Formula	Symmetry	System	Functional	Remark	Result
CaTe2O5	Pbcn	-	r2SCAN meta-GGA	-	DOS effective mass md* of the conduction band 1.1 m_e; effective conduction band density of states (300 K) 2.9e+19 cm^-3; splitting between the lowest and second-lowest conduction bands 0.42 eV; effective mass (holes) 1.0 m_e; density of states effective mass of holes 1.4 m_e; effective density of states at the valence band edge at 300 K 4.1e+19 cm^-3
CuCrO2	P63/mmc	at 600 K	r2SCAN+U	-	third-order force as a percentage of the second-order force for classical thermal displacements 23; percent of heat-carrying phonon scattering due to four-phonon processes 22; coherences' conductivity κC as a percentage of total lattice thermal conductivity 1
C₇H₁₀S₂	Fdd2, #43	-	r2SCAN+rVV10 shifted to the HSE06 gap	-	absorption threshold for vertical transitions at α = 1 μm⁻¹ 5.46 eV; calculated E_onset − Eg 0.71 eV; absorption threshold for vertical transitions at α = 10 μm⁻¹ 6.89 eV; α_direct at λ = 589 nm 0.00 per μm; ideal solar cell efficiency for a 0.5 μm thick absorber with direct absorption only 0.0 %
SrYO₄	Cm, #8	-	DFT (PBEsol)	doubtful: a missing or small moment may come from starting with too little spin, or none	mean density of states in a window of roughly ±0.2 eV centred on EF 0.979 states/eV per atom
Zn₂Sn₂SbAs₃	C2, #5	hole carriers	HSE06+SOC	-	(PF/τ)_max (300 K, abs(S) ≥ 100 μV/K) 3.9 ×10¹⁰ W/(m K² s); (PF/τ)_max (600 K, abs(S) ≥ 100 μV/K) 18 ×10¹⁰ W/(m K² s); (PF/τ)_max (900 K, abs(S) ≥ 100 μV/K) 44 ×10¹⁰ W/(m K² s)
CsTlBr₄	P2₁2₁2₁, #19	-	r2SCAN+rVV10 shifted to the HSE06 gap	-	long-wavelength refractive index 1.95; electronic contribution to the dielectric constant 3.82; refractive index at a wavelength of 589 nm 2.07; optical anisotropy Δn in the long-wavelength limit 0.031; Δn at 589 nm 0.030; Abbe value 8.9
amorphous GaSbTe (atomic ratio Ga:Sb:Te = 22:6:72)	-	-	r2SCAN with HSE06's shift	a learned potential made the glass	refractive index (1550 nm) 4.096
amorphous GeSbTeSe (atomic ratio Ge:Sb:Te:Se = 28:27:23:22)	-	-	r2SCAN with HSE06's shift	a learned potential made the glass	refractive index (1550 nm) 4.713
InHfS2	R-3m	-	r2SCAN meta-GGA	-	imaginary part of the interband dielectric function at 3 eV 9.9; imaginary part of the interband dielectric function at 5 eV 4.3
Mg14AlSi	P-6m2	-	r2SCAN meta-GGA	-	average Bader volume of Mg 11.6 Å3; average Bader volume of Al 54.6 Å3; average Bader volume of Si 46.0 Å3
ScTlPo₂	R-3m, #166	-	r2SCAN+rVV10	-	atomic volume 33 Å3/atom
Sr3MoO6	C2/m	-	r2SCAN meta-GGA	-	compression modulus 113 GPa
Hf₂Se₃	Cc, #9	-	r2SCAN meta-GGA	-	compression modulus 75 GPa
ScPaVO₆	C2, #5	-	r2SCAN shifted to the HSE06 gap	-	absorption threshold for vertical transitions at α = 1 μm⁻¹ 2.84 eV; calculated E_onset − Eg 0.02 eV; absorption threshold for vertical transitions at α = 10 μm⁻¹ 2.99 eV; α_direct at λ = 589 nm 0.00 per μm; ideal solar cell efficiency for a 0.5 μm thick absorber with direct absorption only 4.6 %
WPt₂Ni	I4/mmm, #139	-	r2SCAN meta-GGA	-	lowest Γ-point phonon frequency excluding acoustic modes (imaginary reported as negative) 112.5 cm^-1
CdHg₂Zn₂Se₅	Imm2, #44	-	Stillinger-Weber (force field)	-	atomic volume 26 Å3/atom
Li₂GdIO₆	R-3, #148	-	r2SCAN meta-GGA	-	O 2p electron count per atom (filled states) 5.0; band center ε_2p − E_VBM of occupied O states -2.01 eV
Cu2InAlS4	I-42m	Mg on Al's site, in the growth that favours it most	r2SCAN with HSE06 band edges	-	formation energy at the VBM for charge state 0 1.01 eV; formation energy at the VBM for charge state -1 1.16 eV
Zr₅Sb₄	P6₃/mcm, #193	-	r2SCAN meta-GGA	-	maximum phonon frequency 252 cm^-1; ⟨ωph⟩ 139 cm^-1; Debye temperature θD from the average phonon frequency 267 K; largest phonon band gap 0 cm^-1; phonon zero-point energy EZP 25.9 meV atom⁻¹; specific heat cv at 298 K 0.228 J/g·K
Ca₃Rh₂Bi₄	C2/m, #12	-	r2SCAN+rVV10	-	σ_abs/V for a small spherical nanoparticle in water at λ = 400–700 nm 17 μm²/μm³; σ_abs/V for a small spherical nanoparticle in water at λ = 700–1350 nm 5.9 μm²/μm³
HfFe4Sb	F-43m	-	r2SCAN meta-GGA	-	real dielectric function ε1(633 nm) 5.9; imaginary dielectric function ε2(633 nm) 28
Al₂WO₆	P-31m, #162	-3.6% isotropic strain within the (0001) plane	r2SCAN+D3(BJ)-ATM	-	E_strain 40.66 meV atom⁻¹; avg. in-plane stress (+ = tension) -20.39 GPa
Rb₃Mn₂O₈	R-3m, #166	-	r2SCAN+U	-	net magnetization 0.1 Bohr magnetons per atom
LiSr₆Cu₂O₉	Immm, #71	-	r2SCAN+U	-	formation enthalpy -2.4 eV atom⁻¹
CaScNi₂As₂	P-3m1, #164	-	DFT (PBEsol)	-	formation enthalpy -0.9 eV atom⁻¹
Sr₂Rh₄ZnSn₃	P-4m2, #115	-	r2SCAN meta-GGA	-	calculated electronic band gap 0.0 eV
Ba₂PdGe₂	C2/m, #12	-	r2SCAN meta-GGA	-	bare conduction-electron plasma energy Ep 2.09 eV; lowest principal unscreened plasma frequency 0.85 eV; lowest-energy plasmon 10.65 eV; solar-weighted absorptance of an optically thick sample 54 %; VLT (10 nm film) 42 %; width of the hyperbolic region 0.00 eV
BaCuGa₃	I4mm, #107	+2.4% isotropic strain within the (001) plane	PET-OMat-S (machine-learned potential)	-	atomic volume 23 Å3/atom
MnSc2SnO6	R3	at 600 K	r2SCAN+U	-	frequency below which phonons contribute 50% of κL 70 cm^-1; frequency below which phonons contribute 90% of κL 168 cm^-1
SmAuPb	P6₃/mmc, #194	-	r2SCAN meta-GGA	-	σ_abs/V for a small spherical nanoparticle in water at λ = 400–700 nm 16 μm²/μm³; σ_abs/V for a small spherical nanoparticle in water at λ = 700–1350 nm 5.3 μm²/μm³
Ba₃AlGe₂	Pnma, #62	-	r2SCAN meta-GGA	-	formation enthalpy -0.6 eV atom⁻¹
AgCuS	Cmcm	electrons	HSE06+SOC	-	600 K Seebeck coefficient when doped to 1e+18 carriers per cubic centimeter -596 uV/K; 600 K Seebeck coefficient when doped to 1e+19 carriers per cubic centimeter -400 uV/K; 600 K Seebeck coefficient when doped to 1e+20 carriers per cubic centimeter -230 uV/K; 600 K Seebeck coefficient when doped to 1e+21 carriers per cubic centimeter -94 uV/K